DFT results

compound  symmetry  system  method  remark  result
La2NiAuC  P4/mmm  -  r²SCAN  -  real relative permittivity (n² − k²) at 633 nm -2.2; dielectric loss factor ε″ at 633 nm wavelength 15
NiVO4  Imma  (001)-plane biaxial strain: +1.2%  r²SCAN  -  unit cell dimension a 5.768 Å; cell parameter along the b axis 6.193 Å; lattice constant c 6.668 Å; crystal density 4.841 g/cm^3; average nearest-neighbor distance ⟨dNN⟩ 1.797 Å; shortest Ni–neighbor distance in the first coordination shell 1.891 Å
MgCdTeSe  R3m  Li on Cd's site, in the growth that favours it most  r2SCAN+rVV10 with HSE06 band edges  -  midgap formation energy -0.01 eV
fcc Fe23B6  -  (111) slab  RPBE  -  RPBE adsorption energy of N -1.02 eV
BaSr2CaS4  P2/m  -  AM05  -  E_f -2.0 eV per atom
C15H17IO3  P-1  -  r2SCAN+rVV10  -  zz component of the I electric-field-gradient tensor in its principal axis system -107 ×10²¹ V/m²; electric field gradient asymmetry η at the iodine nucleus 0.49; I quadrupolar coupling constant CQ (absolute value) 1785 MHz; highest nuclear quadrupole resonance frequency of iodine 513 MHz
PtAu2Bi4  Cmmm  -  r2SCAN+rVV10  -  mean Pt Bader volume 25.1 Å^3; mean Au Bader volume 26.1 Å^3; mean Bi Bader volume 27.9 Å^3
RhV2Se4  C2/m  -  r²SCAN  -  rigidity modulus 47 GPa; tensile modulus 117 GPa
Ba2Pt4ZnGe3  P-4m2  -  r²SCAN  -  DOS(EF) 0.56 per eV per atom
BiGaO3  Pmc2_1  substitutional germanium impurity at the bismuth site, on 1 of 6 sublattice sites  LDA  doubtful: it includes the strain energy of another functional's geometry  substitutional energy 1.3 eV
GeNb9O9Cl20F  Cm  -  r2SCAN+D4  -  E_f -2.0 eV per atom
corundum-type Mg4Ta2O9  -  magnesium on the tantalum site, growth conditions giving the lowest defect formation energy  r2SCAN with HSE06 band edges  further charges may be stable  formation energy (charge +2, Fermi level at VBM) 3.70 eV; formation energy (charge +1, Fermi level at VBM) 4.39 eV; formation energy (charge 0, Fermi level at VBM) 5.38 eV; formation energy (charge -1, Fermi level at VBM) 7.12 eV; formation energy (charge -2, Fermi level at VBM) 8.67 eV; formation energy (charge -3, Fermi level at VBM) 11.75 eV